First-principles data

hybrid DFT (HSE06) gives a (0001)-oriented surface of 3R-molybdenum ditelluride (top layer Te, then Mo, from the bulk band edges) a surface ionization energy of 5.02 eV. When MoTe2 (P63/mmc) is measured, the surface ionisation energy is 4.9 eV ((0001) face, photoemission).

hybrid DFT (HSE06) predicts that the (10-14) surface of LiBiF6 (R-3) (ending in half a plane of F over half a plane of F and LiBiF2, from the bulk band edges) has a surface ionization energy of 12.33 eV.

hybrid DFT (HSE06) gives the (100) surface of C3H8Cl5N2NaO2Os (P-1) (ending in Cl (out of H2ClO) over H2O (out of H2ClO) and Cl, from the bulk band edges) a surface ionization energy of 7.15 eV.

hybrid DFT (HSE06) gives a (001)-oriented surface of Hg2SnS2Br2 (P21/c, #14) (top layer S, then Hg, Hg (out of HgBr2) and S, from the bulk band edges) a surface ionization energy of 6.32 eV.

DFT (r2SCAN) predicts that a (100)-oriented surface of Ge4Se3S (Pmn21, #31) (top layer Ge2Se2, then Ge2SeS, from the bulk band edges) has a surface ionization energy of 4.64 eV.

DFT (r2SCAN) predicts that a (011)-oriented surface of Ho2Cu(SO4)2(TeO3)2 (P-1, #2) (top layer a half-occupied layer of O, then a half-occupied layer of S2O2, O, a half-occupied layer of O and Ho, from the bulk band edges) (remark: 4f levels left out) has a surface ionization energy of 8.66 eV.

DFT (r2SCAN) predicts that a (100)-oriented surface of Gd2US5 (Pnma, #62) (top layer a half-occupied layer of S, then U, from the bulk band edges) has a surface ionization energy of 3.95 eV.

r2SCAN+rVV10 predicts that the (110) surface of Mg5Bi2Se2 (I-42d) has a surface ionization energy of 4.70 eV.